Computed values

tetragonal HgZnTe$_2$ (I-42d), (001) slab, terminated by Zn (out of HgZn), with 2 Te beneath, from the bulk band edges; r²SCAN+rVV10; surface electron affinity χ 4.46 eV
Rb3Sb2Br9 (P-3m1), (10-10) surface, ending in 2 Br over RbSbBr, 2 Br and RbSbBr, from the bulk band edges; r²SCAN+rVV10; surface electron affinity χ 3.53 eV
double perovskite Ca2FeOsO6 (P21/c), (10-1) surface, ending in half a plane of O over half a plane of O, O, Ca2FeOs, O, 2 O, 2 O and O, from the bulk band edges; DFT-HSE06; surface electron affinity χ 3.58 eV
monoclinic SrReO$_3$ (C2/m), (110) slab, 15.6 Å film; DFT-r2SCAN; surface electron affinity χ 2.61 eV